Computed values

Within r2SCAN+rVV10, Cs<sub>2</sub>AgI<sub>5</sub> (Fmmm) is found to have an average Bader charge of Cs of 0.83 e, an average Bader charge of Ag of 0.31 e and an average Bader charge of I of -0.39 e.